First-principles data

Task: estimate the rVV10 result for Ni$_{9}$Fe$_{2}$Si (P4/mmm) (remark: another spin order may be lower).
Answer: total magnetic moment per formula unit 10.14 μB